Formula  Space group  Method  Density of states at the Fermi energy [per eV per atom]
CuNiS4  #15  r²SCAN+rVV10  0.37
ordered Hf0.75Ti0.25C  #65  r²SCAN  0.12